Calculated properties

According to r2SCAN+U shifted to the HSE06 gap, K2Ni(CO3)(PO4) in No. 11 has a theoretical absorption onset energy minus bandgap of 0.02 eV, an absorption threshold for vertical transitions at α = 10 μm⁻¹ of 2.19 eV, a coefficient of direct absorption for 589 nm light of 1.8 per μm and a maximum theoretical PV efficiency for a 0.5-micrometer-thick absorber (direct absorption only) of 27.2 %. According to r2SCAN+rVV10 shifted to the HSE06 gap, TlGa3I4 in No. 65 has a theoretical absorption onset energy minus bandgap of 0.26 eV, an absorption threshold for vertical transitions at α = 10 μm⁻¹ of 2.89 eV, a coefficient of direct absorption for 589 nm light of 0.92 per μm and a maximum theoretical PV efficiency for a 0.5-micrometer-thick absorber (direct absorption only) of 18.1 %. At the r2SCAN+rVV10 shifted to the HSE06 gap level, HgPoCl in No. 12 shows a theoretical absorption onset energy minus bandgap of 0.22 eV, a coefficient of direct absorption for 589 nm light of 12 per μm and a maximum theoretical PV efficiency for a 0.5-micrometer-thick absorber (direct absorption only) of 17.9 %. According to r2SCAN+rVV10 shifted to the HSE06 gap, KLi2AcAs2 in No. 164 has a theoretical absorption onset energy minus bandgap of 0.39 eV, an absorption threshold for vertical transitions at α = 10 μm⁻¹ of 2.17 eV, a coefficient of direct absorption for 589 nm light of 5.5 per μm and a maximum theoretical PV efficiency for a 0.5-micrometer-thick absorber (direct absorption only) of 18.1 %. According to r2SCAN+rVV10 shifted to the HSE06 gap, Rb2CaUSe4 in No. 10 has a theoretical absorption onset energy minus bandgap of 0.55 eV, an absorption threshold for vertical transitions at α = 10 μm⁻¹ of 3.31 eV, a coefficient of direct absorption for 589 nm light of 0.00 per μm and a maximum theoretical PV efficiency for a 0.5-micrometer-thick absorber (direct absorption only) of 5.6 %. According to r2SCAN+rVV10 shifted to the HSE06 gap, Rb2TeI4 in No. 139 has a theoretical absorption onset energy minus bandgap of 0.70 eV, an absorption threshold for vertical transitions at α = 10 μm⁻¹ of 3.26 eV, a coefficient of direct absorption for 589 nm light of 0.00 per μm and a maximum theoretical PV efficiency for a 0.5-micrometer-thick absorber (direct absorption only) of 8.5 %. According to r2SCAN shifted to the HSE06 gap, CaMgSi in P4/nmm has a theoretical absorption onset energy minus bandgap of 0.10 eV, an absorption threshold for vertical transitions at α = 10 μm⁻¹ of 1.89 eV, a coefficient of direct absorption for 589 nm light of 32 per μm and a maximum theoretical PV efficiency for a 0.5-micrometer-thick absorber (direct absorption only) of 12.6 %. At the r2SCAN shifted to the HSE06 gap level, Cs4MgCdPb2 in C2/m shows a theoretical absorption onset energy minus bandgap of 0.41 eV, an absorption threshold for vertical transitions at α = 10 μm⁻¹ of 1.32 eV, a coefficient of direct absorption for 589 nm light of 65 per μm and a maximum theoretical PV efficiency for a 0.5-micrometer-thick absorber (direct absorption only) of 12.5 %. According to r2SCAN+rVV10 shifted to the HSE06 gap, Tl5SbSe4 in No. 12 has a theoretical absorption onset energy minus bandgap of 0.16 eV, an absorption threshold for vertical transitions at α = 10 μm⁻¹ of 1.56 eV, a coefficient of direct absorption for 589 nm light of 33 per μm and a maximum theoretical PV efficiency for a 0.5-micrometer-thick absorber (direct absorption only) of 10.8 %. At the r2SCAN+rVV10 shifted to the HSE06 gap level, Ag3NbBr2Cl6 in No. 12 shows a theoretical absorption onset energy minus bandgap of 0.06 eV, an absorption threshold for vertical transitions at α = 10 μm⁻¹ of 1.77 eV, a coefficient of direct absorption for 589 nm light of 37 per μm and a maximum theoretical PV efficiency for a 0.5-micrometer-thick absorber (direct absorption only) of 29.1 %. According to r2SCAN shifted to the HSE06 gap, Mg2GaCr3S8 in R-3m has a theoretical absorption onset energy minus bandgap of 0.31 eV, an absorption threshold for vertical transitions at α = 10 μm⁻¹ of 2.81 eV, a coefficient of direct absorption for 589 nm light of 0.00 per μm and a maximum theoretical PV efficiency for a 0.5-micrometer-thick absorber (direct absorption only) of 10.6 %. According to r2SCAN+U shifted to the HSE06 gap, Cs2Co3ScF12 in No. 2 has a theoretical absorption onset energy minus bandgap of 0.01 eV, an absorption threshold for vertical transitions at α = 10 μm⁻¹ of 2.81 eV, a coefficient of direct absorption for 589 nm light of 0.00 per μm and a maximum theoretical PV efficiency for a 0.5-micrometer-thick absorber (direct absorption only) of 16.7 %.